- C₆H₅AgN₂O₂S in P2₁2₁2₁: r2SCAN+rVV10 zz component of the Ag electric-field-gradient tensor in its principal axis system 11.2 ×10²¹ V/m², η of the EFG at Ag 0.91, zz component of the S electric-field-gradient tensor in its principal axis system -19.8 ×10²¹ V/m², η of the EFG at S 0.92, magnitude of the S quadrupole coupling constant 33.2 MHz, maximum sulfur nuclear quadrupole resonance (NQR) frequency 18.8 MHz
- TiTaW₄ in Cmmm: DFT-r2SCAN ρλ product along the least favorable axis 15.1 ×10⁻¹⁶ Ω m²